Simulation summary

| Formula | Space group | Method | Result |
|---|---|---|---|
| NaPb$_{3}$ | No. 221 | GGA-PBE | volume of the conventional unit cell 120.9 Å³; number of atoms in the cell 4; volume per atom 30.23 Å³ |
| SbCl$_{2}$F$_{5}$ | No. 2 | r2SCAN+rVV10 | unit cell volume 155.8 Å³; number of atoms in the cell 8 |
| GeSiO4 | Pmma | SevenNet-l3i5 (machine-learned potential) | unit cell volume 229.7 Å³; number of formula units Z 2 |
| HfZrPd2Ag2In2 | P-4m2 | r²SCAN | volume of the unit cell 146.6 Å³; number of formula units Z 1 |